{"compound": "Cs3Cu4Se4", "space_group": "No. 12", "method": "DFT-PBE", "cell volume [Å³]": 639.3, "number of formula units Z": 2}
{"compound": "HfTi2O6", "space_group": "No. 164", "method": "MACE-MPA-0 (machine-learned potential)", "unit cell volume (Z = 1) [Å³]": 89.09}
{"compound": "Zr3STe5", "space_group": "No. 156", "method": "BEEF-vdW", "conventional cell volume [Å³]": 280.6, "number of formula units Z": 1}
{"compound": "Zr2Fe8SiGe3", "space_group": "No. 38", "method": "MACE-MPA-0 (machine-learned potential)", "cell volume V [Å³]": 375.6, "number of atoms in the cell": 28, "volume per atom [Å³]": 13.41}
{"compound": "H2HgNCl", "space_group": "No. 51", "method": "SCAN+rVV10", "unit cell volume (Z = 2) [Å³]": 149.1}
{"compound": "ordered Ga0.5Al0.5N", "space_group": "No. 166", "method": "DFT (LDA)", "unit cell volume (hexagonal axes) [Å³]": 104.0, "number of atoms in the cell": 12}
{"compound": "ScCl2Br", "space_group": "No. 12", "method": "r²SCAN+D3(BJ)", "unit cell volume (Z = 4) [Å³]": 437.6}
{"compound": "KInP2S7", "space_group": "No. 5", "method": "DFT (LDA)", "volume of the unit cell [Å³]": 511.2, "number of atoms in the cell": 22}
{"compound": "TiCrBe2", "space_group": "P4/mmm", "method": "DFT (r2SCAN)", "conventional cell volume (Z = 1) [Å³]": 46.76}
{"compound": "Sr3Ni6As4P2", "space_group": "No. 71", "method": "DFT (r2SCAN)", "unit cell volume [Å³]": 520.5, "number of atoms in the cell": 30}
{"compound": "ScSeF", "space_group": "No. 194", "method": "DFT (LDA)", "unit cell volume [Å³]": 89.43, "number of atoms in the cell": 6}
{"compound": "Ca2MnIrO6", "space_group": "No. 14", "method": "DFT (r2SCAN)", "unit cell volume (Z = 2) [Å³]": 218.4}